- As2SeS2 in P2_1/c, no. 14: r2SCAN+rVV10 shifted to the HSE06 gap principal refractive index at 589 nm (axis close to the bc-plane normal) 2.96, index of refraction along b at a wavelength of 589 nm 3.37, RI at 589 nm (3° from the c axis) 3.51 [experiment: As2SeS2 (amorphous): refractive index 2.55 (at 1550 nm)]
- FeF6 in C2/c, no. 15: r2SCAN+U+rVV10 shifted to the HSE06 gap index of refraction along b at a wavelength of 589 nm 1.57, refractive index at 589 nm in a direction 5° from the a axis 1.58, refractive index at 589 nm approximately along c* 1.90
- AsTeSe in C2/m: r2SCAN+rVV10 shifted to the HSE06 gap refractive index at 589 nm in a direction 25° from the a axis 3.62, index of refraction along b at a wavelength of 589 nm 5.17, RI at 589 nm (41° from the c axis) 5.42
- RbLiPdF6 in P312, no. 149: r2SCAN shifted to the HSE06 gap refractive index at 589 nm (E ⊥ c) 1.59, refractive index n_c at 589 nm 1.57
- C2H6Te2 in C2/c, no. 15: r2SCAN+rVV10 shifted to the HSE06 gap RI at 589 nm (6° from the c axis) 2.13, index of refraction along b at a wavelength of 589 nm 2.17, principal refractive index at 589 nm (axis close to the bc-plane normal) 4.23
- YMgScS4 in Imma, no. 74: r2SCAN shifted to the HSE06 gap real part of the refractive index for E ∥ a at 589 nm 2.46, index of refraction along b at a wavelength of 589 nm 2.43, refractive index n_c at 589 nm 2.44
- Sr6Co3ScO12 in P1: r2SCAN+U shifted to the HSE06 gap refractive index n at 33° from [010] (λ = 589 nm) 2.06, refractive index at 589 nm in a direction 41° from the a axis 2.07, refractive index at 589 nm in a direction 57° from the a axis 2.28
- AsHSe2 in P-1, no. 2: r2SCAN+rVV10 shifted to the HSE06 gap refractive index at 589 nm in a direction 21° from the a axis 3.42, RI at 589 nm (5° from the c axis) 3.21, refractive index n at 21° from [010] (λ = 589 nm) 3.49